First-principles data

Na3YBi2S6 in C2/m | DFT-r2SCAN | mean Bader charge (Na) 0.87 e | mean Bader charge (Y) 2.04 e | mean Bader charge (Bi) 1.39 e | mean Bader charge (S) -1.24 e
Ce4AmO9 in Imm2 | r2SCAN+U | mean Bader charge (Ce) 2.36 e | mean Bader charge (Am) 2.03 e | mean Bader charge (O) -1.27 e
Mg2Rh4AlGe in P4/mmm | DFT-r2SCAN | mean Bader charge (Mg) 1.61 e | mean Bader charge (Rh) -1.33 e | mean Bader charge (Al) 1.89 e | mean Bader charge (Ge) 0.22 e
Sc4SnSe3 in I4/mmm | DFT-r2SCAN | mean Bader charge (Sc) 1.59 e | mean Bader charge (Sn) -1.80 e | mean Bader charge (Se) -1.51 e
CaLaAgFeO6 in P1 | r2SCAN+U | mean Bader charge (Ag) 1.16 e | mean Bader charge (Ca) 1.62 e | mean Bader charge (La) 2.18 e | mean Bader charge (Fe) 1.95 e | mean Bader charge (O) -1.15 e
VNi7Sb2As2 in I4/mmm | DFT-r2SCAN | mean Bader charge (V) 1.16 e | mean Bader charge (Ni) -0.20 e | mean Bader charge (Sb) 0.27 e | mean Bader charge (As) -0.16 e
Cs3RbAu2Sb2 in Pm | r2SCAN+rVV10 | mean Bader charge (Cs) 0.71 e | mean Bader charge (Rb) 0.74 e | mean Bader charge (Au) -0.71 e | mean Bader charge (Sb) -0.73 e
La3YMg in C2/m | DFT-r2SCAN | mean Bader charge (La) 0.14 e | mean Bader charge (Mg) -0.71 e
CaMo2O4 in Fd-3m | r2SCAN+U | mean Bader charge (Ca) 1.59 e | mean Bader charge (Mo) 1.91 e | mean Bader charge (O) -1.35 e
Ta2NbSe6 in C2/m | r2SCAN+rVV10 | mean Bader charge (Ta) 1.76 e | mean Bader charge (Nb) 1.43 e | mean Bader charge (Se) -0.83 e
Ca3AgIn2 in Cmmm | DFT-r2SCAN | mean Bader charge (Ca) 1.32 e | mean Bader charge (Ag) -1.38 e | mean Bader charge (In) -1.29 e
VRu3 in Pmm2 | DFT-r2SCAN | mean Bader charge (V) 1.08 e | mean Bader charge (Ru) -0.36 e